Computed values

Compound; Space group; Case; Theory; Remark; Result
Mn₂Fe₃Ni₅; P4/mmm, tetragonal; -; r2SCAN; doubtful: it relaxed to a cell whose proportions differ from the given one's by over 8%; "electronic DOS in a window of about ±0.2 eV centered on the Fermi energy 0.652 states/eV per atom; spin polarization P close to the Fermi level -59.63 %; G_VRH 70.53 GPa; isotropic Young's modulus in the Voigt–Reuss–Hill (VRH) scheme 186.3 GPa; single-crystal elastic constant C11 251.1 GPa; single-crystal elastic constant C12 94.89 GPa"
Sc₂Cu₂Al₂InSn; Cmmm, orthorhombic; +2.25% biaxial strain in the (100) plane; LDA; -; electronic DOS in a window of about ±0.2 eV centered on the Fermi energy 0.456 states/eV per atom
Ta3Hg; Pm-3n; -; HSE06; doubtful; electronic DOS in a window of about ±0.2 eV centered on the Fermi energy 1.123 states/eV per atom
Co₃Si; P6₃/mmc, hexagonal; +1.5% uniaxial strain along [1-100]; r2SCAN+rVV10; -; "electronic DOS in a window of about ±0.2 eV centered on the Fermi energy 0.914 states/eV per atom; strain-induced change in total energy 2.792 meV/atom; uniaxial stress (tension positive) 5.870 GPa"